At the r²SCAN with HSE06 band edges level, interstitial Ti in Cu2TiTe3 (C2/m) (remark: further charges may be stable) shows a (+/2+) defect level above the top of the valence band of 0.12 eV, a (+/2+) defect level below the bottom of the conduction band of 0.27 eV, a (0/+) defect level above the top of the valence band of 0.26 eV and a (0/+) defect level below the bottom of the conduction band of 0.14 eV.

At the hybrid DFT (HSE06) level, a W vacancy next to a S vacancy (V_W–V_S) in 2H-WS2 (remark: a lower state of v_S–v_W(-1) may be missing) shows a (-/0) defect level above the top of the valence band of 0.43 eV, a (-/0) defect level below the bottom of the conduction band of 1.08 eV, a (2-/-) defect level above the top of the valence band of 0.89 eV and a (2-/-) defect level below the bottom of the conduction band of 0.61 eV.

At the hybrid DFT (HSE06) level, a substitutional C impurity at the N site (C_N) in Hf2N2S (Immm) shows a (-/3+) defect level above the top of the valence band of 0.77 eV and a (-/3+) defect level below the bottom of the conduction band of 2.43 eV.

At the hybrid DFT (HSE06) level, Mg vacancy in Mg3HgTe4 (P-43m) (remark: further charges may be stable) shows a (0/2+) defect level above the top of the valence band of 0.53 eV, a (0/2+) defect level below the bottom of the conduction band of 1.46 eV, a (2-/0) defect level above the top of the valence band of 1.02 eV and a (2-/0) defect level below the bottom of the conduction band of 0.96 eV.

At the hybrid DFT (HSE06) level, a substitutional Cd impurity at the Al site (Cd_Al) in a-Al2O3 (mean over sites) (remark: this method failed its lab check; a learned potential made the glass) shows a (-/0) defect level above the top of the valence band of 1.18 eV and a (-/0) defect level below the bottom of the conduction band of 4.29 eV.

According to r²SCAN with HSE06 band edges, a substitutional Nb impurity at the Te site (Nb_Te) in gamma-TeO2 (P212121) (remark: further charges may be stable) has a (-/+) defect level above the top of the valence band of 2.49 eV and a (-/+) defect level below the bottom of the conduction band of 1.76 eV.

According to hybrid DFT (HSE06), In on Ga's site next to Li on Ga's site in β-Ga2O3 (C2/m) (remark: the host may rearrange around In_Ga–Li_Ga(+1)) has a (0/+) defect level above the top of the valence band of 0.90 eV and a (0/+) defect level below the bottom of the conduction band of 3.28 eV.

At the r²SCAN+rVV10 with HSE06 band edges level, a Sb vacancy (V_Sb) in GaAl2Sb3 (Cc) (site 4a at 0.12 0.08 0.37) (remark: further charges may be stable) shows a (-/+) defect level above the top of the valence band of 0.38 eV, a (-/+) defect level below the bottom of the conduction band of 1.21 eV, a (3-/-) defect level above the top of the valence band of 0.92 eV and a (3-/-) defect level below the bottom of the conduction band of 0.67 eV.